Simulation summary

## rhombohedral ZnMgSe2 in R3m, #160
PET-MAD-S 1.6+D3(BJ) (machine-learned potential) results
volume of the conventional unit cell (hexagonal axes, 24 atoms): 577.4 Å³
volume per atom: 24.06 Å³